{"compound": "Cu2PuBr8 (copper plutonium bromide)", "space_group": "No. 12", "method": "r²SCAN+rVV10", "unit-cell volume [Å³]": 687.5, "number of atoms in the cell": 22}
{"compound": "dittmarite-type KMnPO4·H2O", "method": "r²SCAN+U+rVV10", "unit-cell volume [Å³]": 225.4, "number of atoms in the cell": 20}
{"compound": "KLi2AsBr6", "space_group": "No. 148", "method": "PET-OMat-S (machine-learned potential)", "unit-cell volume (hexagonal axes) [Å³]": 961.8, "number of formula units Z": 3, "volume per atom [Å³]": 32.06}
{"compound": "IrCuGa4", "space_group": "P4/mmm", "method": "r²SCAN+rVV10", "unit-cell volume [Å³]": 97.99, "number of formula units Z": 1, "volume per atom [Å³]": 16.33}
{"compound": "AlB3N4", "space_group": "No. 25", "method": "PET-OMAD-S+D3(BJ) (machine-learned potential)", "unit-cell volume (8 atoms) [Å³]": 82.05}
{"compound": "Rb2CuVCl6 (rubidium copper vanadium chloride)", "space_group": "No. 12", "method": "r²SCAN+rVV10", "unit-cell volume (40 atoms) [Å³]": 974.4, "volume per atom [Å³]": 24.36}
{"compound": "SrMn2Sb2 (strontium manganese antimonide)", "space_group": "No. 164", "method": "r2SCAN", "unit-cell volume [Å³]": 141.4, "number of formula units Z": 1}
{"compound": "La3Zn3SiGe2", "space_group": "No. 155", "method": "HSE06", "unit-cell volume (hexagonal axes) [Å³]": 624.0, "number of atoms in the cell": 27}